| compound | space group | functional | result |
|---|---|---|---|
| Sr(HF<sub>2</sub>)<sub>2</sub> | Fddd | r2SCAN meta-GGA | unit-cell volume 689.4 Å³; number of atoms in the cell 56; volume per atom 12.31 Å³ |
| Sr2RhPd3As4 | P-4m2 | r2SCAN meta-GGA | unit cell volume (Z = 1) 197.3 Å³ |
| Ag<sub>16</sub>Cd<sub>7</sub>Mn<sub>2</sub>Sn<sub>7</sub>Te<sub>24</sub>S<sub>6</sub>I<sub>2</sub> | Cm | r2SCAN meta-GGA | unit cell volume 4091 Å³; number of formula units Z 2 |
| V<sub>3</sub>CrTe<sub>6</sub> | R-3 | GGA-PBE | cell volume V (hexagonal axes, Z = 3) 751.8 Å³; volume per atom 25.06 Å³ |
| Hf2S | Cmcm | GGA-PBEsol | unit-cell volume 225.5 Å³; number of formula units Z 4; volume per atom 18.79 Å³ |
| Rb<sub>3</sub>CoH<sub>6</sub> | Fm-3m | B1WC | cell volume 593.1 Å³; number of formula units Z 4 |
| Sc<sub>2</sub>Rh<sub>4</sub>ZnSn | R-3m | GGA-PBEsol | conventional cell volume (hexagonal axes, Z = 3) 366.3 Å³ |
| Ta<sub>2</sub>Rh<sub>2</sub>In | I4/mmm | GGA-PBEsol | unit cell volume 165.9 Å³; number of formula units Z 2 |
| Co<sub>3</sub>Pd<sub>2</sub> | C2/m | GGA-PBEsol | unit cell volume 122.3 Å³; number of formula units Z 2 |
| Ag<sub>3</sub>Pt<sub>4</sub>Zn | I4/mmm | PET-OMAD-S (machine-learned potential) | cell volume V (Z = 2) 244.0 Å³ |
| Ge6As4SbP | Cm | r2SCAN+D3(BJ) | volume of the conventional unit cell (Z = 2) 570.2 Å³; volume per atom 23.76 Å³ |
| Sc<sub>4</sub>Ag<sub>3</sub>Au<sub>2</sub> | P-3m1 | r2SCAN meta-GGA | cell volume (9 atoms) 175.2 Å³ |